First-principles data

With r2SCAN+rVV10, we obtain for R-3c Ba3W2O9 (11-23) deposited on Fm-3m CaF2 (110) an ideal work of separation (W_sep) of 0.825 J/m^2, a shortest film–substrate distance of 2.18 Å and an interfacial dipole of 1.30 eV.
With r2SCAN+rVV10, we obtain for I41/a SrMoO4 (001) deposited on F-43m CuBr (100) an ideal work of separation (W_sep) of 0.52 J/m^2, a shortest film–substrate distance of 2.06 Å and an interfacial dipole of -0.94 eV.
Calculations on Ti(0001) on Ti-ended Ti5Si3(0001) (Mn5Si3 structure) with r2SCAN+rVV10 yield a separation work of 4.01 J/m^2, a Wad (capped at 2γ_metal) of 4.01 J/m^2 and a vertical distance across the interface of 1.56 Å.
With r2SCAN+rVV10, we obtain for Fd-3m YRh2(111) on Cmcm Zr3AlN(010) an ideal work of separation (W_sep) of 4.07 J/m^2, a shortest film–substrate distance of 2.32 Å and a contact potential of -0.52 eV.
Calculations on P4/mmm Ba2Nb5O9 (001) deposited on Fm-3m Al (100) with r2SCAN+rVV10 yield an ideal work of separation (W_sep) of 1.22 J/m^2, a shortest film–substrate distance of 1.93 Å and a contact potential of -1.15 eV.
Calculations on F-43m InSb(110) on P-43m Cu3NbSe4(110) with r2SCAN+rVV10 yield an ideal work of separation (W_sep) of 0.585 J/m^2, a shortest film–substrate distance of 2.46 Å and an interfacial dipole of 0.142 eV.
Calculations on Fm-3m LaSb (100) deposited on R-3m BaSiF6 (11-20) with r2SCAN+rVV10 (remark: this method failed a lab check: work of separation) yield an ideal work of separation (W_sep) of 0.393 J/m^2.
Calculations on P-3m1 CaMg2As2(0001) on P-4m2 Ga2AsP(100) [zincblende (110)] with r2SCAN+rVV10 yield an ideal work of separation (W_sep) of 0.89 J/m^2, a shortest film–substrate distance of 2.46 Å and an interfacial dipole of -1.34 eV.
With r2SCAN+rVV10, we obtain for P63/mmc PtSn (10-11) deposited on Fm-3m TiC (100) an ideal work of separation (W_sep) of 2.46 J/m^2, a shortest film–substrate distance of 2.13 Å and a contact potential of -0.155 eV.
Calculations on Pca21 HfO2(100) on F-43m BAs(110) with r2SCAN+rVV10 yield an ideal work of separation (W_sep) of 0.90 J/m^2, a shortest film–substrate distance of 1.44 Å and an interfacial dipole of -0.46 eV.
Calculations on a Ga (010)/rock salt-type TiN (110) stack with r2SCAN+rVV10 yield a separation work of 2.36 J/m^2, a Wad (capped at 2γ_metal) of 2.36 J/m^2 and a vertical distance across the interface of 2.08 Å.
Calculations on Pm-3m LaSn3 (111) deposited on Fm-3m CeO2 (111) with r2SCAN+rVV10 (remark: this method failed a lab check: work of separation) yield an ideal work of separation (W_sep) of 1.17 J/m^2.
With r2SCAN+rVV10, we obtain for R3m BaTiO3(11-20) on F-43m CdTe(110) an ideal work of separation (W_sep) of 0.400 J/m^2, a shortest film–substrate distance of 2.20 Å and an interfacial dipole of -0.559 eV.
With r2SCAN+rVV10, we obtain for Fm-3m YSe (100) deposited on P213 ZrOS (100) (remark: this method failed a lab check: work of separation) an ideal work of separation (W_sep) of 1.71 J/m^2.
With r2SCAN+rVV10, we obtain for R-3m KNdS2 (0001) deposited on R-3c Al2O3 (0001) an ideal work of separation (W_sep) of 0.716 J/m^2, a shortest film–substrate distance of 2.49 Å and an interfacial dipole of -2.29 eV.
With r2SCAN+rVV10, we obtain for R-3m Bi(0001) on Fm-3m Co2FeAl(111) an ideal work of separation (W_sep) of 1.78 J/m^2, a shortest film–substrate distance of 2.62 Å and a contact potential of 0.22 eV.
With r2SCAN+rVV10, we obtain for P63/mmc Hf (0001) deposited on Pnma Sb2S3 (100) (remark: this method failed a lab check: work of separation) an ideal work of separation (W_sep) of 3.19 J/m^2.
With r2SCAN+rVV10, we obtain for P63/mmc Mg(10-11) on R-3m CuCrO2(1-102) (remark: this method failed a lab check: work of separation) an ideal work of separation (W_sep) of 1.45 J/m^2.
With r2SCAN+rVV10, we obtain for Fm-3m NaCl(100) on I4/mmm Sr3Ti2O7(001) an ideal work of separation (W_sep) of 0.906 J/m^2, a shortest film–substrate distance of 2.41 Å and an interfacial dipole of 1.32 eV.
Calculations on I4/mmm NbGa3 (101) deposited on R-3m Pt3Te4 (0001) with r2SCAN+rVV10 yield an ideal work of separation (W_sep) of 1.44 J/m^2, a shortest film–substrate distance of 2.60 Å and a contact potential of -0.194 eV.
Calculations on F-43m CdS(111)A on R3m InSe(0001) with r2SCAN+rVV10 yield an ideal work of separation (W_sep) of 0.369 J/m^2, a shortest film–substrate distance of 3.06 Å and an interfacial dipole of 0.392 eV.
With r2SCAN+rVV10, we obtain for Fm-3m DyH2 (111) deposited on Fm-3m ZrO2 (111) (remark: this method failed a lab check: work of separation) an ideal work of separation (W_sep) of 2.06 J/m^2.
Calculations on R-3 Mo3Te4 (11-20) deposited on P63/mcm Zr5Ge3 (10-10) with r2SCAN+rVV10 yield an ideal work of separation (W_sep) of 2.25 J/m^2, a shortest film–substrate distance of 2.72 Å and a contact potential of 1.48 eV.
Calculations on Fm-3m Au (100) deposited on P-6m2 MoC (10-10), lattice match 3 with r2SCAN+rVV10 yield an ideal work of separation (W_sep) of 2.86 J/m^2, a shortest film–substrate distance of 2.16 Å and a contact potential of -0.228 eV.
Calculations on P-3m1 HfSe2 (0001) deposited on C2/c BiVO4 (110) with r2SCAN+rVV10 yield an ideal work of separation (W_sep) of 0.274 J/m^2, a shortest film–substrate distance of 2.97 Å and an interfacial dipole of -0.110 eV.
Calculations on Pm-3m HoRh (110) deposited on Pm-3m FeCo (110) with r2SCAN+rVV10 yield an ideal work of separation (W_sep) of 3.34 J/m^2, a shortest film–substrate distance of 2.55 Å and a contact potential of -1.34 eV.
Calculations on Pbca HfO2 (010) deposited on R-3c Ga2O3 (01-12) with r2SCAN+rVV10 yield an ideal work of separation (W_sep) of 3.10 J/m^2, a shortest film–substrate distance of 1.82 Å and an interfacial dipole of 0.913 eV.
With r2SCAN+rVV10, we obtain for Pm-3m TiIr3 (110) deposited on R-3c Ni3C (10-14) an ideal work of separation (W_sep) of 4.90 J/m^2, a shortest film–substrate distance of 2.01 Å and a contact potential of -0.03 eV.
With r2SCAN+rVV10, we obtain for Pnma Cr3C2 (001) deposited on Fd-3m C (110), lattice match 2 (remark: this method failed a lab check: work of separation) an ideal work of separation (W_sep) of 5.25 J/m^2.
With r2SCAN+rVV10, we obtain for Pnma SrY2O4 (001) deposited on Fd-3m Ge (110), lattice match 2 an ideal work of separation (W_sep) of 1.30 J/m^2, a shortest film–substrate distance of 1.91 Å and an interfacial dipole of -1.90 eV.
With r2SCAN+rVV10, we obtain for CuZn(110) on NaCl(001) (rock salt structure) (remark: this method failed a lab check: a work of adhesion's change between two substrates) a separation work of 0.31 J/m^2, a Wad (capped at 2γ_metal) of 0.31 J/m^2 and a contact angle of 144 degrees.
Calculations on Fm-3m NbC (100) deposited on R-3 BaSnF6 (10-10) with r2SCAN+rVV10 (remark: this method failed a lab check: work of separation) yield an ideal work of separation (W_sep) of 0.757 J/m^2.